Simulation summary

* MgMnTeO₆ (#163): r2SCAN+U Bader partial charge averaged over Mg sites 1.79 e, Bader partial charge averaged over Mn sites 2.02 e, Bader partial charge averaged over Te sites 3.44 e, Bader partial charge averaged over O sites -1.21 e
* Na2NbO2(AsO4) (C2/c): r²SCAN Bader partial charge averaged over Na sites 0.90 e, Bader partial charge averaged over Nb sites 2.85 e, Bader partial charge averaged over As sites 2.83 e, Bader partial charge averaged over O sites -1.25 e
* RbBeCl₃ (#36): r2SCAN+rVV10 Bader partial charge averaged over Rb sites 0.88 e, Bader partial charge averaged over Be sites 1.72 e, Bader partial charge averaged over Cl sites -0.87 e
* Cs₄UGe₈O₂₀ (#14): r2SCAN+U Bader partial charge averaged over Cs sites 0.90 e, Bader partial charge averaged over U sites 2.71 e, Bader partial charge averaged over Ge sites 2.48 e, Bader partial charge averaged over O sites -1.31 e
* Hf3Pd2Ga4 (C2/m): r²SCAN Bader partial charge averaged over Hf sites 1.39 e, Bader partial charge averaged over Pd sites -1.25 e, Bader partial charge averaged over Ga sites -0.42 e
* ZrAsTe (#71): r²SCAN Bader partial charge averaged over Zr sites 1.69 e, Bader partial charge averaged over As sites -0.86 e, Bader partial charge averaged over Te sites -0.83 e
* Y₂PdPtIn₄ (#38): r²SCAN Bader partial charge averaged over Y sites 1.68 e, Bader partial charge averaged over Pd sites -1.28 e, Bader partial charge averaged over Pt sites -1.71 e, Bader partial charge averaged over In sites -0.09 e
* MnCo (#25): r²SCAN Bader partial charge averaged over Mn sites 0.29 e, Bader partial charge averaged over Co sites -0.29 e
* RuSe2 (C2/m): r2SCAN+rVV10 Bader partial charge averaged over Ru sites 0.48 e, Bader partial charge averaged over Se sites -0.24 e
* ordered HfSb₀.₂₅As₀.₅P₀.₂₅ (#187): r²SCAN Bader partial charge averaged over Hf sites 1.65 e, Bader partial charge averaged over Sb sites -1.34 e, Bader partial charge averaged over As sites -1.80 e, Bader partial charge averaged over P sites -1.67 e
* Ta₄Cu₂N (#227): r²SCAN Bader partial charge averaged over Ta sites 0.89 e, Bader partial charge averaged over Cu sites -0.84 e, Bader partial charge averaged over N sites -1.88 e
* Li₃TlZn₄F₁₂ (#204): r²SCAN Bader partial charge averaged over Li sites 0.93 e, Bader partial charge averaged over Tl sites 0.88 e, Bader partial charge averaged over Zn sites 1.51 e, Bader partial charge averaged over F sites -0.81 e